First-principles data

According to DFT-r2SCAN, IrRbTeO₆ (P312) has a Néel temperature of 25 K, a mean-field ordering temperature of 41 K, a Weiss constant θ of 38 K, a magnon bandwidth of 16 meV, a maximum magnon velocity of 1.1 km s⁻¹ and a slowest spin-wave velocity vsw of 0.40 km s⁻¹.
According to DFT-r2SCAN, CoFeLaSi₂ (I4̄m2) has a Néel temperature of 265 K, a mean-field ordering temperature of 568 K, a Weiss constant θ of -1130 K and a magnon bandwidth of 373 meV.
According to DFT-r2SCAN, Sc2CoInC (P4/mmm) has a Néel temperature of 426 K, a mean-field ordering temperature of 701 K and a magnon bandwidth of 367 meV.
According to r2SCAN+U, Mo₄CoK₄O₁₅ (P1̄) has a Néel temperature of 0.89 K, a mean-field ordering temperature of 2.8 K, a Weiss constant θ of -2.8 K, a magnon bandwidth of 0.48 meV and a maximum magnon velocity of 0.34 km s⁻¹.
At the DFT-r2SCAN level, TcBa₂O₄ (I4/mmm) shows a Néel temperature of 393 K, a mean-field ordering temperature of 900 K, a Weiss constant θ of -834 K, a magnon bandwidth of 177 meV and a maximum magnon velocity of 78 km s⁻¹.
According to DFT-r2SCAN, PtBaGeO₆ (P312) has a Néel temperature of 69 K, a mean-field ordering temperature of 93 K, a Weiss constant θ of 66 K, a magnon bandwidth of 34 meV, a maximum magnon velocity of 5.1 km s⁻¹ and a slowest spin-wave velocity vsw of 3.1 km s⁻¹.
At the DFT-r2SCAN level, LiCa2CoH6 (Fm-3m) shows a Néel temperature of 40 K, a mean-field ordering temperature of 101 K, a Weiss constant θ of -330 K and a magnon bandwidth of 40 meV.
According to r2SCAN+U, Cs2MnV2O6Cl2 (Cmm2) has a Néel temperature of 24 K, a mean-field ordering temperature of 59 K, a Weiss constant θ of -61 K, a magnon bandwidth of 6.1 meV and a maximum magnon velocity of 3.9 km s⁻¹.
At the r2SCAN+U level, grattarolaite (Fe₃O₇P) shows a Néel temperature of 203 K, a mean-field ordering temperature of 505 K, a Weiss constant θ of -887 K, a magnon bandwidth of 66 meV, a maximum magnon velocity of 23 km s⁻¹ and a slowest spin-wave velocity vsw of 5.2 km s⁻¹. When it is measured, the Néel temperature is 175 K (magnetic susceptibility).
According to r2SCAN+U, TiTlF₄ (C2/c) has a Néel temperature of 5.0 K, a mean-field ordering temperature of 11 K, a Weiss constant θ of -9.8 K, a magnon bandwidth of 5.9 meV and a maximum magnon velocity of 2.5 km s⁻¹.
At the r2SCAN+U level, Cs2LiMoF6 (Fm-3m) shows a Néel temperature of 0.18 K, a mean-field ordering temperature of 0.57 K and a Weiss constant θ of -1.7 K.
According to r2SCAN+U, AlFeF₆ (P3̄1c) has a Néel temperature of 5.5 K, a mean-field ordering temperature of 7.9 K, a Weiss constant θ of -8.9 K, a magnon bandwidth of 0.87 meV, a maximum magnon velocity of 0.58 km s⁻¹ and a slowest spin-wave velocity vsw of 0.23 km s⁻¹.
At the r2SCAN+U level, NiCu₂Cs₂F₆ (C2/m) shows a Néel temperature of 8.1 K, a mean-field ordering temperature of 11 K, a Weiss constant θ of -14 K, a magnon bandwidth of 3.3 meV, a maximum magnon velocity of 2.4 km s⁻¹ and a slowest spin-wave velocity vsw of 1.1 km s⁻¹.
According to r2SCAN+U, Mn₃Sr₄O₈Cl₂ (I4/mmm) has a Néel temperature of 38 K, a mean-field ordering temperature of 275 K, a Weiss constant θ of 131 K, a magnon bandwidth of 87 meV and a maximum magnon velocity of 2.5 km s⁻¹.
At the DFT-r2SCAN level, La2Cr2Si2N (C2/m) shows a Néel temperature of 1030 K, a mean-field ordering temperature of 1520 K, a Weiss constant θ of -1020 K, a magnon bandwidth of 332 meV and a maximum magnon velocity of 96 km s⁻¹.
According to r2SCAN+U, CrF3 (P4/mbm) has a Néel temperature of 103 K, a mean-field ordering temperature of 149 K, a Weiss constant θ of -150 K, a magnon bandwidth of 26 meV, a maximum magnon velocity of 11 km s⁻¹ and a slowest spin-wave velocity vsw of 7.3 km s⁻¹. Experimentally, CrF3 (VF3 type, R-3c) has a Néel temperature of 69.8 K (canted antiferromagnet). Experimentally, CrF3 (rhombohedral, R-3c) has a Curie-Weiss temperature of -125 K.
At the DFT-r2SCAN level, IrSr₃LiO₆ (C2/c) shows a Néel temperature of 28 K, a mean-field ordering temperature of 41 K, a Weiss constant θ of 1.0 K, a magnon bandwidth of 15 meV, a maximum magnon velocity of 5.9 km s⁻¹ and a slowest spin-wave velocity vsw of 2.7 km s⁻¹.
According to DFT-r2SCAN, CaBiRhO6 (P-31c) has a Néel temperature of 204 K, a mean-field ordering temperature of 406 K, a Weiss constant θ of 401 K and a magnon bandwidth of 168 meV.
According to DFT-r2SCAN, PdMnTi₄ (P4/mmm) has a Néel temperature of 549 K, a mean-field ordering temperature of 822 K, a Weiss constant θ of 783 K and a magnon bandwidth of 292 meV.
At the r2SCAN+rVV10 level, C₅H₅CoN₅O₃ (P1̄) shows a Néel temperature of 7.6 K, a mean-field ordering temperature of 48 K, a Weiss constant θ of 35 K, a magnon bandwidth of 15 meV, a maximum magnon velocity of 1.1 km s⁻¹ and a slowest spin-wave velocity vsw of 0.42 km s⁻¹.
At the r2SCAN+U level, MnNaGeF₅ (C2/c) shows a Néel temperature of 6.1 K, a mean-field ordering temperature of 24 K and a Weiss constant θ of -24 K.
According to r2SCAN+U, Ga₂NiO₄ (R3m) has a Néel temperature of 39 K, a mean-field ordering temperature of 69 K, a Weiss constant θ of -90 K, a magnon bandwidth of 19 meV and a maximum magnon velocity of 5.1 km s⁻¹.
At the r2SCAN+U level, Ta₂Mn₂O₇ (C2/m) shows a Néel temperature of 5.4 K, a mean-field ordering temperature of 13 K and a Weiss constant θ of 3.9 K.
According to DFT-r2SCAN, AuPdF₆ (P1̄) has a Néel temperature of 15 K, a mean-field ordering temperature of 21 K, a Weiss constant θ of 7.3 K, a magnon bandwidth of 21 meV, a maximum magnon velocity of 5.3 km s⁻¹ and a slowest spin-wave velocity vsw of 1.7 km s⁻¹.
At the r2SCAN+U level, NiAgF₃ (Pnma) shows a Néel temperature of 139 K, a mean-field ordering temperature of 194 K, a Weiss constant θ of -201 K, a magnon bandwidth of 50 meV and a maximum magnon velocity of 17 km s⁻¹.
According to DFT-r2SCAN, PtPdTeO₆ (P3̄1c) has a Néel temperature of 120 K, a mean-field ordering temperature of 141 K, a Weiss constant θ of -185 K, a magnon bandwidth of 45 meV, a maximum magnon velocity of 31 km s⁻¹ and a slowest spin-wave velocity vsw of 21 km s⁻¹.
At the r2SCAN+rVV10 level, Rb2NbCl5F (I4mm) shows a Néel temperature of 7.2 K, a mean-field ordering temperature of 17 K, a Weiss constant θ of -17 K, a magnon bandwidth of 9.1 meV and a maximum magnon velocity of 6.9 km s⁻¹.
According to r2SCAN+rVV10, RuTl₃Cl₇ (Cm) has a Néel temperature of 35 K, a mean-field ordering temperature of 73 K, a Weiss constant θ of -51 K, a magnon bandwidth of 22 meV, a maximum magnon velocity of 17 km s⁻¹ and a slowest spin-wave velocity vsw of 4.4 km s⁻¹.
At the DFT-r2SCAN level, FeTiP (Pnma) shows a Néel temperature of 553 K, a mean-field ordering temperature of 829 K, a magnon bandwidth of 351 meV and a maximum magnon velocity of 53 km s⁻¹.
At the DFT-r2SCAN level, PdCo₂Ge₂ (P4/mbm) shows a Néel temperature of 101 K, a mean-field ordering temperature of 133 K and a magnon bandwidth of 265 meV.
According to r2SCAN+U, MoFeBa₂O₆ (Immm) has a Néel temperature of 15 K, a mean-field ordering temperature of 27 K and a Weiss constant θ of -34 K.
According to r2SCAN+U, VMnNaO₄ (Pnma) has a Néel temperature of 7.9 K, a mean-field ordering temperature of 22 K, a Weiss constant θ of -17 K, a magnon bandwidth of 2.4 meV and a maximum magnon velocity of 1.0 km s⁻¹.